Task: estimate the r2SCAN+rVV10 result for the (010) surface of AlCrSe3 [Cmc21] (ending in Se over Se and Al).
Answer: vertical relaxation of surface selenium (negative towards the centre of the slab) 0.00 angstrom

Task: estimate the r2SCAN with HSE06 band edges result for substitutional nitrogen on the antimony site in orthorhombic Pt1 Sb1 Si1 [#61] (under the most favorable growth conditions for the defect) (remark: further charges may be stable).
Answer: defect formation energy at the valence band maximum (q = -1) 5.07 eV and defect formation energy at the valence band maximum (q = -2) 5.48 eV

Task: estimate the r²SCAN result for orthorhombic Ba1 Ga2 In1 Sn1 [#44].
Answer: electron occupation of the 5p subshell per tin atom 2.9 and E$_F$-referenced center of mass of the occupied Sn 5p partial DOS -3.08 eV

Q: What does r²SCAN give for LiBC [P63/mmc]?
A: The magnitude of the B quadrupole coupling constant is 2.85 MHz, the highest-frequency B NQR line is 1.42 MHz, the main component V$_{zz}$ of the EFG tensor at C is 3.28 ×10²¹ V/m² and the asymmetry parameter of the electric field gradient at C is 0.00.

Q: What does r2SCAN+U+rVV10 shifted to the HSE06 gap give for triclinic Br6 In1 K2 Ti1 [#2]?
A: The long-wavelength refractive index is 1.99, the electronic dielectric constant is 3.96, the refractive index n (λ = 589 nm) is 2.18, the optical anisotropy Δn in the long-wavelength limit is 0.052, the birefringence (λ = 589 nm) is 0.066 and the direct absorption onset at α = 1 μm⁻¹ is 2.39 eV.

Q: What does r²SCAN give for Zn/a-Al$_2$O$_3$ (remark: a learned potential made the glass; this method failed a lab check: effective work function on HfO₂)?
A: The effective work function (EWF) is 3.898 eV.

Q: What does r²SCAN give for hexagonal Ge1 Sr1 Zn1 [#194]?
A: The d$_{NN}$(Zn–Ge) is 2.51 angstrom and the d$_{NN}$(Sr–Zn) is 3.37 angstrom.

Task: estimate the r2SCAN+U result for triclinic Mg1 O16 Ti3 V5 [#1].
Answer: electron occupation of the 3d subshell per titanium atom 1.9, centroid of the occupied Ti 3d PDOS (E$_{VBM}$ = 0) -4.89 eV, electron occupation of the 3d subshell per vanadium atom 3.0, centroid of the occupied V 3d PDOS (E$_{VBM}$ = 0) -3.47 eV, electron occupation of the 2p subshell per oxygen atom 4.9 and centroid of the occupied O 2p PDOS (E$_{VBM}$ = 0) -4.32 eV

Q: What does r²SCAN give for tetragonal strontium gallium tantalate [#87]?
A: The ΔE$_f$ is -3.05 eV/atom.

Q: What does r²SCAN give for hexagonal Co2 Y1 [#191] (remark: metallic, and in good metals electrons carry most of the heat)?
A: The ratio of bulk modulus to shear modulus is 2.16, the longitudinal sound velocity v$_L$ is 5.15 km s⁻¹, the transverse wave speed c$_T$ is 2.76 km s⁻¹, the mean sound velocity v$_m$ is 3.08 km s⁻¹, the Debye temperature θ$_D$ is 353 K and the glass limit of κ$_{lat}$ is 0.88 W m⁻¹ K⁻¹.

Task: estimate the r²SCAN result for monoclinic Ag4 Al2 Sr3 [#12].
Answer: hyperbolic bandwidth 0.00 eV and avg. Im ε$_{inter}$ for λ from 800 to 2500 nm 39

Task: estimate the r²SCAN result for tetragonal Co1 Ir1 Pt1 [#107].
Answer: d$_{NN}$(Co–Ir) 2.57 angstrom and d$_{NN}$(Co–Pt) 2.65 angstrom

Task: estimate the r2SCAN+rVV10 result for ZrS3 [P21/m].
Answer: incompressibility 43 GPa

Task: estimate the HSE06 result for tetragonal Ni1 O6 Te1 Tl1 [#102].
Answer: computed VBM–CBM gap 1.17 eV

Task: estimate the r2SCAN + SOC result for tetragonal Al2 As1 Sb1 [#115] (remark: The undoped crystal's own electrons and holes change the coefficient by 10 μV/K or more up to 10¹⁸ per cm³ at 900 K, and the second set's often at heavier doping and lower temperature too. Those values hang on the gap, and on giving electrons and holes the same relaxation time. r2SCAN usually makes a gap too narrow. HSE06 gives these bands a gap of 1.14 eV).
Answer: S$_{undoped}$(600 K) -243 μV K⁻¹ and S$_{undoped}$(900 K) -152 μV K⁻¹

Task: estimate the r²SCAN result for Er3CrS6 [Pnnm].
Answer: electron effective mass m* 0.46 m_e

Task: estimate the r2SCAN+rVV10 with HSE06 band edges result for an interstitial copper atom in rhombohedral indium(III) bromide [#148] (remark: further charges may be stable).
Answer: no. of unpaired electrons for defect charge +2 1, no. of unpaired electrons for defect charge +1 0.00 and no. of unpaired electrons for defect charge 0 1

Q: What does r²SCAN give for Sr3ZrSe5 [Fmmm]?
A: The atomic volume is 31.8 A^3/atom.

Q: What does r2SCAN+rVV10 give for Cd(0001) on top of C49-type TiSi$_2$(010)?
A: The interface separation energy is 1.34 J/m^2, the W$_{adh}$ (upper limit 2 × metal surface energy) is 0.92 J/m^2, the wetting angle is 0 ° and the film–substrate separation is 2.35 angstrom.

Task: estimate the GLLB-SC result for monoclinic As1 B2 Sb1 [#8] (uniaxial ε_[100] = +3%, ε$_⊥$ = 0).
Answer: directional harmonic mean hole mass ⟨1/m$_h$*⟩⁻¹ 0.278 m_e

Task: estimate the r²SCAN result for monoclinic calcium triphosphide [#12] (remark: elastically unstable).
Answer: stiffness coefficient c$_{46}$ 14.4 GPa

Q: What does r²SCAN give for rhombohedral tricalcium uranate [#148]?
A: The electron Fröhlich parameter α$_e$ is 11.5, the Fröhlich electron-phonon coupling parameter for holes is 4.82, the hole polaron stabilization energy is 363 meV, the effective mass of the hole polaron is 15 m_e and the average LO phonon energy is 70 meV.

Task: estimate the LDA result for tetragonal Fe7 N2 Tl1 [#123].
Answer: DOS within ~0.2 eV of E$_F$ 0.951 states/eV per atom, spin polarisation in the vicinity of the Fermi level -42.96 % and maximum local spin moment 2.738 Bohr magnetons

Task: estimate the PBEsol result for PtPd2Zn6 [C2/m] (-0.75% biaxial strain in the (001) plane).
Answer: DOS within ~0.2 eV of E$_F$ 0.258 states/eV per atom, strain energy per atom 0.533 meV/atom and mean biaxial stress (tension positive) -0.652 GPa

Q: What does r²SCAN give for cubic samarium dihydride?
A: The volume-normalized absorption cross section of a small nanosphere in water (400–700 nm) is 11 μm²/μm³ and the volume-normalized absorption cross section of a small nanosphere in water (700–1350 nm) is 27 μm²/μm³.

Q: What does HSE06 + SOC give for the junction between Cd$_{0.8125}$Mg$_{0.1875}$S$_{0.8125}$Se$_{0.1875}$ and In$_{0.25}$Al$_{0.625}$Ga$_{0.125}$As$_{0.8125}$Sb$_{0.1875}$, (110) orientation, at the in-plane lattice constant of InP?
A: The valence band offset of the first layer with respect to the second layer is -1.522 eV, the computed energy gap of the first layer is 2.265 eV and the computed energy gap of the second layer is 1.455 eV.

Q: What does r²SCAN give for RuRh4Pd [P4/mmm]?
A: The CIE L* is 91, the CIE a* is 0.00, the b* value is 2 and the metric chroma C*$_{ab}$ is 2.

Task: estimate the PBEsol result for the (131) surface plane of orthorhombic B2 La1 Ni2 Rh5 [#65].
Answer: workfunction 3.95 eV

Task: estimate the HSE06 + SOC result for holes in the valence band of cubic silver hexafluoroantimonate [#206] (remark: The holes are so heavy that they may hop rather than move in bands, which the calculation assumes).
Answer: thermoelectric power (TEP) at 600 K with doping of 1e+18 per cubic centimetre 827 μV K⁻¹, thermoelectric power (TEP) at 600 K with doping of 1e+19 per cubic centimetre 628 μV K⁻¹, thermoelectric power (TEP) at 600 K with doping of 1e+20 per cubic centimetre 430 μV K⁻¹ and thermoelectric power (TEP) at 600 K with doping of 1e+21 per cubic centimetre 231 μV K⁻¹

Q: What does PBEsol give for cubic Hf3 Mg1 O4 [#221] (fixed MgHf$_3$N$_4$ cell)?
A: The lowest optical phonon frequency at Γ (imaginary shown as negative) is -324.5 cm^-1.

Q: What does derived from AMSET without the carriers' screening of phonons (r2SCAN's bands fitted to HSE06's, with spin-orbit coupling), and from the phonons' Boltzmann equation (r2SCAN+rVV10) give for InAlSb2 [I-42d] (temperature: 300)?
A: The ZT_max (p-type, T = 600 K, κ$_{ph}$ scaled from 300 K) is 0.23.

Task: estimate the PBEsol result for a neutral zirconium-on-ruthenium antisite defect (site 1 of 3) in tetragonal Ga1 Ru5 Zr4 [#123] (relative to the pure elements, supercell of 40 atoms).
Answer: E$_{form}$ 2.62 eV